Calculated properties

Hf2B [R-3m, #166] by vdW-DF3-opt2 -> unit-cell volume (hexagonal axes) 287.9 Å³, number of atoms in the cell 18, volume per atom 15.99 Å³
LiEuAs [P-6m2, #187] by DFT (r2SCAN) -> unit cell volume 67.47 Å³, number of formula units Z 1
La2InGaO6 [R-3] by DFT (LDA) -> volume of the unit cell (hexagonal axes) 372.5 Å³, number of formula units Z 3
ReAg2Cl6 [R-3, #148] by rev-vdW-DF2 -> unit cell volume (hexagonal axes) 614.4 Å³, number of atoms in the cell 27
Y3Sc2Ga3O12 garnet by hybrid DFT (HSE06) -> volume of the conventional unit cell (160 atoms) 1941 Å³
Ni5Si3 [P63/mcm, #193] by DFT (r2SCAN) -> cell volume V (16 atoms) 177.8 Å³
Cs4BiBr3 [C2/m, #12] by r²SCAN+rVV10 -> conventional cell volume 1322 Å³, number of atoms in the cell 32
ScTaNi4Ga2 [Amm2, #38] by PET-OMat-S (machine-learned potential) -> volume of the conventional unit cell 225.6 Å³, number of atoms in the cell 16
Cd3Mg3SSe5 [P3m1, #156] by WC -> unit-cell volume (Z = 1) 319.2 Å³
La2FeAlO6 [P4/mmm, #123] by DFT-PBE -> unit cell volume (Z = 1) 112.6 Å³
Li2PbSi [P63/mmc, #194] by PW91 -> unit-cell volume 183.1 Å³, number of formula units Z 2
TaMnIrRh [Pmmm, #47] by hybrid DFT (HSE06) (remark: doubtful: it relaxed to a cell whose proportions differ from the given one's by over 8%) -> unit cell volume (Z = 1) 59.82 Å³, volume per atom 14.96 Å³